DFT results

At the DFT (r2SCAN) level, Ge4HfSn2V6 (space group P6/mmm) shows a calculated energy gap of 0.00 eV.

According to DFT (PBE), CuK2Sb (space group Cmcm) has a density of 3.27 g/cm^3, an energy above the lowest-energy combination of other phases of 1 meV atom⁻¹ and a cohesion energy of 2.31 eV per atom.